DFT results

Compound, Space group, Theory, Remark, Harmonic average of the effective mass of holes over crystal directions [m0]
tin(IV) hydride, No. 217, r2SCAN+D3(BJ), doubtful, 0.926